{"compound": "tantalum iridium telluride", "space_group": "Pmn21", "method": "r2SCAN+rVV10", "distance of closest approach between atoms of different layers [angstrom]": 3.86}